{"compound": "Ca2LaSbO6", "space_group": "No. 7", "method": "DFT (r2SCAN)", "remark": "signs depend on the cell's orientation", "piezo coefficient d11 [pC/N]": 1.5, "piezo coefficient d12 [pC/N]": -2.4, "piezo coefficient d13 [pC/N]": 0.1, "piezo coefficient d15 [pC/N]": -2.9, "piezo coefficient d24 [pC/N]": -0.4, "piezo coefficient d26 [pC/N]": -1.2}
{"compound": "CuCrF5", "space_group": "No. 15", "method": "r²SCAN+U", "calculated Eg^dir [eV]": 1.85}
{"compound": "ZrNI on SnSe2", "method": "r²SCAN+rVV10 with HSE06 band edges", "remark": "this method failed a lab check: barrier for holes", "valence band offset ΔEv (positive if lower in the top layer) [eV]": -1.12}
{"compound": "C5H10N2O7P2", "space_group": "No. 2", "system": "under 2 GPa", "method": "HSE06+D3", "remark": "doubtful", "electron effective mass m* [m_0]": 8.87}